{"compound": "trigonal W₂MoSe₄S₂", "space_group": "P3m1", "method": "r²SCAN and r²SCAN+rVV10", "remark": "signs depend on the cell's orientation", "lattice-mediated part of the Pockels coefficient r33 [pm/V]": 0.00, "lattice-mediated part of the Pockels coefficient r22 [pm/V]": 0.03, "lattice-mediated part of the Pockels coefficient r51 [pm/V]": -0.03, "lattice-mediated part of the Pockels coefficient r13 [pm/V]": 0.00}
{"compound": "rhombohedral Hf₁₂TiN₇", "space_group": "R3̄", "method": "r²SCAN", "nearest-neighbour bond length d(Hf–N) [Å]": 2.19, "nearest-neighbour bond length d(Ti–N) [Å]": 2.20}
{"compound": "Y2Cu2O2SeS", "space_group": "P4mm", "system": "holes", "method": "r²SCAN + spin-orbit coupling", "thermopower at 600 K for a doping level of 1e+18 cm⁻³ [uV/K]": 706, "thermopower at 600 K for a doping level of 1e+19 cm⁻³ [uV/K]": 508, "thermopower at 600 K for a doping level of 1e+20 cm⁻³ [uV/K]": 313, "thermopower at 600 K for a doping level of 1e+21 cm⁻³ [uV/K]": 135}
{"compound": "tetragonal Ru₂CoPt₄Cu", "space_group": "P4/mmm", "method": "GGA-PBEsol", "magnetic moment [μB/atom]": 0.48}
{"compound": "tetragonal LaRh₂Si₂", "space_group": "P4/nmm", "method": "r²SCAN", "unscreened plasma energy of the conduction electrons [eV]": 4.08, "unscreened plasma energy (minimum over polarisation directions) [eV]": 2.06, "first (lowest) plasmon energy [eV]": 16.12, "plasmonic figure of merit −ε′/ε″ at 633 nm": 0.16, "fraction of incident sunlight absorbed by an opaque specimen [%]": 43, "daylight transmission at 10 nm thickness [%]": 36}
{"compound": "a-Zn₂₀.₃In₁₅.₄Ga₈.₄O₅₅.₉", "method": "r²SCAN+rVV10", "remark": "a learned potential made the glass", "volumetric mass density [g/cc]": 6.05}
{"compound": "I-42d CuGaSe2(110) on Pnma MoO3(100)", "method": "r²SCAN+rVV10 with HSE06 band edges", "valence-band edge of CuGaSe₂ above that of MoO₃ [eV]": 2.47, "conduction-band edge of CuGaSe₂ above that of MoO₃ [eV]": 0.63}
{"compound": "orthorhombic Ho₂Al", "space_group": "Pnma", "method": "r²SCAN", "44 component of the elastic stiffness tensor in Voigt notation [GPa]": 41.4, "55 component of the elastic stiffness tensor in Voigt notation [GPa]": 24.7, "66 component of the elastic stiffness tensor in Voigt notation [GPa]": 44.7}